We ran r2SCAN meta-GGA on Ag3Au2Zn4 (space group C2/m) and found that its DOS(EF) (with SOC) is 0.25 per eV per atom.
We ran r2SCAN+rVV10 on Y2SbTe (space group R-3m) and found that its shortest Y–Sb bond length is 3.04 angstrom and its shortest Y–Te bond length is 3.13 angstrom.
We ran DFT-LDA on orthorhombic CoAuCu4 (space group Pmmm, no. 47) and found that its density of electronic states g(E) within roughly 0.2 eV on either side of the Fermi level is 0.760 states/eV per atom, its spin polarization around the Fermi energy is -61.33 % and its max. atomic spin moment ms is 1.362 μ_B.
We ran r2SCAN meta-GGA on the (100) surface of CaCu4P3 (space group P4/mmm) (ending in CaCu2P over Cu2P2 and, on the other side, ending in Cu2P2 over CaCu2P) and found that its avg. surface energy γs is 1.05 J/m² and its mean tensile surface stress τ (in-plane average) is 1.0 N/m.
We ran r2SCAN meta-GGA on Ag5SF5 (space group C2/m) and found that its interband contribution to ε2 at 0.5 eV is 9.3, its interband contribution to ε2 at 0.75 eV is 3.1, its interband contribution to ε2 at 1 eV is 4.8, its interband contribution to ε2 at 1.25 eV is 7.1, its interband contribution to ε2 at 1.5 eV is 6.4 and its interband contribution to ε2 at 2 eV is 6.1.
When D022 Pd3In is calculated with TPSS, the density of electronic states g(E) within roughly 0.2 eV on either side of the Fermi level is 0.428 states/eV per atom and the mean carrier speed at the Fermi energy is 6.114 10⁵ m/s.
When orthorhombic La2MnScSe5 (space group Cmc21, no. 36) is calculated with r2SCAN meta-GGA, the volume per atom is 24.7 Å³ per atom.
We ran DFT (PBEsol) on tetragonal Fe5CoNi4 (space group P4/m, no. 83) and found that its calculated E_gap is 0.00 eV.